r2SCAN run on MgPuF6 (Fm-3m, #225) finished: sizes of spin moments (with spin-orbit coupling, Pu) = 3.34 μB, net spin moment (with spin-orbit coupling) = 3.85 μB per formula unit
r2SCAN+rVV10 run on Rb4Pu3HfSe8 (R-3m, #166) finished: sizes of spin moments (with spin-orbit coupling, Pu) = 4.80 μB, net spin moment (with spin-orbit coupling) = 15.54 μB per formula unit